First-principles data

1. corundum-type Mg4Ta2O9 (P-3c1): r2SCAN vibrational free energy (50 K) 73 meV/atom, vibrational free energy (100 K) 72 meV/atom, vibrational free energy (200 K) 65 meV/atom, vibrational free energy (298 K) 52 meV/atom, vibrational free energy (600 K) -24 meV/atom, vibrational free energy (1000 K) -180 meV/atom
2. barite-type barium fluoroberyllate: r2SCAN vibrational free energy (50 K) 61 meV/atom, vibrational free energy (100 K) 58 meV/atom, vibrational free energy (200 K) 43 meV/atom, vibrational free energy (298 K) 21 meV/atom, vibrational free energy (600 K) -84 meV/atom, vibrational free energy (1000 K) -279 meV/atom
3. Sr₂MgIrO₆ (I4/m, tetragonal): r2SCAN vibrational free energy (50 K) 61 meV/atom, vibrational free energy (100 K) 59 meV/atom, vibrational free energy (200 K) 48 meV/atom, vibrational free energy (298 K) 29 meV/atom, vibrational free energy (600 K) -66 meV/atom, vibrational free energy (1000 K) -247 meV/atom